Calculated properties

crystal  symmetry  method  unit cell volume (20 atoms) [Å³]
CsNbB2O6  Pmn2_1  BEEF-vdW  310.8